Calculations on CuBaP (P2₁3) with r2SCAN+rVV10, averaged at 300 K yield an average effective mass of holes of 1.18 m₀.
Calculations on HgCaO₂ (R3̄m) with r2SCAN, averaged at 300 K yield an average effective mass of holes of 1.54 m₀.
With r2SCAN+rVV10, averaged at 300 K, we obtain for 3R-ZrCl2 (R3m) an average effective mass of holes of 0.70 m₀.
Calculations on CuAgS (Cmme) with r2SCAN, averaged at 300 K yield an average effective mass of holes of 0.635 m₀.
With a calculation of effective masses (r2SCAN on HSE06's structure, without spin-orbit coupling), we obtain for LiGaO2 (I41/amd) an average effective mass of holes of 1.74 m₀, an electron density-of-states effective mass of 0.36 m₀, an electron effective mass in the lightest direction of 0.35 m₀, a largest principal value of the conduction-band effective mass tensor of 0.39 m₀, an energy of the next band above the CBM at the same k-point, relative to the CBM of 2.63 eV and a DOS effective mass m_d* for holes of 5.48 m₀.
With r2SCAN, without spin-orbit coupling, averaged at 300 K, we obtain for Au₃K₂RbP₂ (R3̄m) an average effective mass of holes of 0.74 m₀.
Calculations on BiAg₃O₃ (I4₁) with r2SCAN, averaged at 300 K yield an average effective mass of holes of 5.10 m₀.
With a calculation of effective masses (r2SCAN on HSE06's structure, without spin-orbit coupling), we obtain for GaAcO₃ (Cmcm) an average effective mass of holes of 2.09 m₀, an electron density-of-states effective mass of 0.47 m₀, an electron effective mass in the lightest direction of 0.37 m₀, a largest principal value of the conduction-band effective mass tensor of 0.65 m₀, an energy of the next band above the CBM at the same k-point, relative to the CBM of 2.24 eV and a DOS effective mass m_d* for holes of 11.20 m₀.